Computed values

Calculations on BaSrHf2O6 (barium strontium hafnium oxide) (P4/mmm) with DFT (PBEsol) yield a unit cell volume of 139.9 Å³, a number of formula units Z of 1 and a volume per atom of 13.99 Å³. With DFT (PBEsol), we obtain for hexagonal La2O3 (P-3m1) a unit cell volume (5 atoms) of 79.81 Å³. Calculations on Y5Se4S (I4/mmm) with r²SCAN+rVV10 yield a unit cell volume of 462.0 Å³ and a number of formula units Z of 2. Calculations on the Zr-Fe-Al compound Zr2Fe3Al (P63/mmc) with r2SCAN meta-GGA yield a unit cell volume of 183.4 Å³, a number of atoms in the cell of 12 and a volume per atom of 15.28 Å³. Calculations on rock-salt TbSe (Fm-3m) with r²SCAN+rVV10 yield a unit cell volume (Z = 4) of 190.0 Å³. Calculations on the Mg-Ir-Al compound Mg2IrAl (F-43m) with r2SCAN meta-GGA yield a unit cell volume of 249.6 Å³ and a number of formula units Z of 4. Calculations on Ga8As3Sb5 (R3m) with MACE-MPA-0 (machine-learned potential) yield a unit cell volume (hexagonal axes) of 1323 Å³ and a number of formula units Z of 3. Calculations on Sc3IrGa5 (Amm2) with r2SCAN meta-GGA yield a unit cell volume (18 atoms) of 313.6 Å³. With HSE06 hybrid DFT, we obtain for PbPtCl4 (lead platinum chloride) (Cmc21) a unit cell volume (Z = 4) of 721.7 Å³ and a volume per atom of 30.07 Å³. With HSE06 hybrid DFT, we obtain for NiCl2 (nickel chloride) (R-3m) a unit cell volume (hexagonal axes) of 210.2 Å³ and a number of formula units Z of 3. Calculations on KSrHgP (potassium strontium mercury phosphide) (F-43m) with DFT (PBEsol) yield a unit cell volume (Z = 4) of 437.7 Å³. Calculations on Hf3Si3N8 (R3) with PET-OMat-S (machine-learned potential) yield a unit cell volume (hexagonal axes) of 497.9 Å³ and a number of atoms in the cell of 42. Calculations on ordered In0.5Al0.5As0.5Sb0.5 (Pmn21) with DFT (PBE) yield a unit cell volume (8 atoms) of 238.2 Å³. With DFT (PBEsol), we obtain for Cu2Ni2TeO6 (C2/m) a unit cell volume of 242.0 Å³ and a number of atoms in the cell of 22. With DFT (PBEsol), we obtain for ZnP4 (P21/c) a unit cell volume of 177.5 Å³, a number of formula units Z of 2 and a volume per atom of 17.75 Å³. Calculations on TaNbCN (C2) with DFT (PBE) yield a unit cell volume of 359.8 Å³, a number of atoms in the cell of 32 and a volume per atom of 11.24 Å³. Calculations on K2OsO2Br3Cl (Fmm2) with MACE-MPA-0+D3(BJ) (machine-learned potential) yield a unit cell volume (36 atoms) of 985.5 Å³. With r2SCAN meta-GGA, we obtain for the Mn-Ni compound Mn3Ni (I4/mmm) a unit cell volume of 213.4 Å³ and a number of formula units Z of 4. With PET-OMAD-S (machine-learned potential), we obtain for the Y-Cu-Al compound YCu2Al3 (P6/mmm) a unit cell volume of 97.48 Å³ and a number of formula units Z of 1. Calculations on VO2F (Cc) with r²SCAN+U yield a unit cell volume (Z = 4) of 194.6 Å³. Calculations on In4Pd4BiSb3 (P-43m) with MACE-MPA-0 (machine-learned potential) yield a unit cell volume of 285.5 Å³, a number of atoms in the cell of 12 and a volume per atom of 23.79 Å³. With DFT (PBEsol), we obtain for CrHfCN (I-4m2) (remark: doubtful: it relaxed to a cell whose proportions differ from the given one's by over 8%) a unit cell volume (16 atoms) of 165.4 Å³. Calculations on Ca2BiTaO6 (calcium bismuth tantalum oxide) (Fm-3m) with r2SCAN meta-GGA yield a unit cell volume (40 atoms) of 604.5 Å³. Calculations on ordered K0.2Na0.8H (C2/m) with r2SCAN meta-GGA yield a unit cell volume (20 atoms) of 311.2 Å³ and a volume per atom of 15.56 Å³. With r2SCAN meta-GGA, we obtain for the Pd-In-Al compound Pd8InAl2 (C2/m) a unit cell volume of 332.0 Å³, a number of formula units Z of 2 and a volume per atom of 15.09 Å³. Calculations on Ta8W3Re5Se2 (tantalum tungsten rhenium selenide) (P4mm) with r²SCAN+rVV10 yield a unit cell volume (18 atoms) of 304.6 Å³. Calculations on the Y-Ni-Zn compound YNiZn2 (Cmcm) with r2SCAN meta-GGA yield a unit cell volume of 278.9 Å³ and a number of formula units Z of 4. With SCAN, we obtain for LaAlO3 (lanthanum aluminum oxide) (P3m1) a unit cell volume of 66.55 Å³ and a number of formula units Z of 1. With r2SCAN meta-GGA, we obtain for chalcopyrite-type ZnSnSb2 a unit cell volume of 504.6 Å³ and a number of formula units Z of 4. Calculations on the Ca-Pt-Zn-Ga compound Ca2Pt2Zn3Ga (Cm) with r2SCAN meta-GGA yield a unit cell volume (16 atoms) of 306.2 Å³. With revTPSS, we obtain for TaCl4 (C2/m) a unit cell volume of 717.8 Å³ and a number of formula units Z of 4. Calculations on CaRu2B2 (calcium ruthenium boride) (I4/mmm) with r2SCAN meta-GGA yield a unit cell volume of 155.0 Å³ and a number of formula units Z of 2.